Within DFT-PBEsol, alpha-Hf (+1.5% shear deformation between [0001] and [11-20]) is found to have a lowest optical phonon at the zone centre (negative if imaginary) of 77.54 cm⁻¹, an electron-phonon coupling constant λ of 0.414 and an electrons' mean free path at 300 K of 4.911 nm. Experimentally, unstrained Hf (P63/mmc) has an electron–phonon coupling constant of 0.34 (by McMillan's formula, from Tc and Debye temperature, mu* = 0.13). the thorium osmium silicide Th2OsSi3 [Fmmm, No. 69] was studied in DFT-r2SCAN, where its volume equals 20.7 Å³/atom. SrEuCrNbO6 [F-43m] was studied in DFT-r2SCAN, where its largest atomic moment equals 6.73 μB, its magnetisation equals 0.38 T and its size of the spin polarisation at Fermi level equals 100 %. Within PBEsol, quasi-harmonic to first order, the lithium rhodium germanide LiRhGe [P4/nmm, No. 129] is found to have a mean linear thermal expansion at 300 K by PBEsol of 13.5 10⁻⁶/K, a mean Grüneisen parameter at 300 K by PBEsol of 1.03, a thermal expansion along a at 300 K by PBEsol of 10.3 10⁻⁶/K, a thermal expansion along b at 300 K by PBEsol of 10.3 10⁻⁶/K and a thermal expansion along c at 300 K by PBEsol of 19.8 10⁻⁶/K. A freestanding sheet of In6Se5S [Cm, No. 8] (layer count 2) was studied in MACE-MPA-0+D3(BJ) (machine-learned potential), where its cleavage energy equals 0.29 J/m2. Within EAM (force field), cubic Laves phase Mo2Zr (biaxial ε_∥ = +2.4%, (001) plane) is found to have an energy relative to the unstrained cell of 22.21 meV/atom and a mean in-plane stress, positive in tension of 7.975 GPa. YMgNi4 intermetallic [F-43m, No. 216] was studied in DFT-r2SCAN, where its density equals 6.91 g/cm³, its energy above competing phases equals -46 meV/atom, its cohesive energy equals 4.41 eV/atom and its states at Fermi level equals 0.60 per eV per atom. AlOCl [Pmmn, No. 59] was studied in r²SCAN+rVV10, where its highest vibration at Γ, without the longitudinal shift equals 819 cm⁻¹, its strongest Raman line between 120 and 400 cm⁻¹ equals 250 cm⁻¹, its scattering efficiency of the strongest Raman line between 120 and 400 cm⁻¹ equals 109.4 10⁻⁹ per cm and steradian, its scattering efficiency of all the Raman lines between 120 and 400 cm⁻¹, longitudinal ones aside equals 140.1 10⁻⁹ per cm and steradian and its share of the strongest Raman line between 120 and 400 cm⁻¹ in the spectrum's area equals 72 %. Within DFT-r2SCAN, LaPdGa [I41md] is found to have a formation energy of -0.85 eV/atom. Within r²SCAN+rVV10, NiC2N4H2 [Pnnm] is found to have a density of 2.65 g/cm³, an energy above competing phases of 145 meV/atom and a cohesive energy of 4.90 eV/atom. ZnLa intermetallic [Pm-3m, No. 221] (in the MgLa lattice) was studied in DFT-PBEsol, where its elastic Debye temperature equals 197.8 K. Within LDA (VWN), the cobalt silicide CoSi [P4/mmm, No. 123] is found to have a density of states within about 0.2 eV of the Fermi level of 0.768 states/eV per atom, a spin polarisation near the Fermi level of -5.53 % and a largest spin moment on one atom of 0.287 μB. Within DFT-r2SCAN, the calcium copper hydride CaCuH3 [Pm-3m, No. 221] is found to have a density of 3.82 g/cm³, an energy above competing phases of 42 meV/atom, a cohesive energy of 2.96 eV/atom and a states at Fermi level of 0.04 per eV per atom. Within PBE+D3(BJ), a freestanding sheet of BiSbTe3 [P21/m, No. 11] (1 layer thick) is found to have a cleavage energy of 0.46 J/m2. CsCl-type AlRh was studied in DFT-r2SCAN, where its density of states within about 0.4 eV of the Fermi level equals 0.265 states/eV per atom, its Drude plasma energy (mean over directions) equals 4.988 eV and its resistivity times mean free path, ρλ (mean over directions) equals 17.31 10⁻¹⁶ Ω m². Within DD-r²SCANH with spin-orbit coupling, the cadmium indium chloride CdInCl3 [R3m, No. 160] is found to have an excess of the least direct gap over the band gap by DD-r2SCANH of 1.11 eV.